First-principles data

With LDA, we obtain for Ca4MgTe4S [Immm, orthorhombic] (remark: doubtful: the cell and its end members may not have kept one structure) an excess enthalpy over a mechanical mixture of Immm Ca4MgS5 and Immm Ca4MgTe5 of 35.33 meV per atom.